| compound | symmetry | system | functional | result |
|---|---|---|---|---|
| Pb7CdZr4Ti4O24 | Fmm2 | - | r²SCANh | magnetic moment 0.0 μ_B/atom |
| GeO2 | P3121 | Ni migration by the interstitial mechanism, α-quartz, charge +1, unpaired electrons: 1 | r²SCAN | barrier to migration in the [0 0 1] direction 0.35 eV; three-dimensional diffusion barrier (upper limit) 1.00 eV |